With r²SCAN, we obtain for CdZnO<sub>2</sub> (I4<sub>1</sub>/amd) a unit cell volume of 185.2 Å³, a number of formula units Z of 4 and a volume per atom of 11.57 Å³.